compound & space group & case & method & absolute Seebeck coefficient S(T = 300 K) at doping level N = 1e+18 cm⁻³ [uV/K] & absolute Seebeck coefficient S(T = 300 K) at doping level N = 1e+19 cm⁻³ [uV/K] & absolute Seebeck coefficient S(T = 300 K) at doping level N = 1e+20 cm⁻³ [uV/K] & absolute Seebeck coefficient S(T = 300 K) at doping level N = 1e+21 cm⁻³ [uV/K] \\
\hline
CdI2-type HfTe$_{2}$ & - & holes & HSE06 with spin–orbit coupling & -22 & -22 & -16 & 13 \\
Sr$_{3}$CaS$_{4}$ & Cmmm, #65 & electrons & r2SCAN with spin–orbit coupling & -499 & -303 & -128 & -33 \\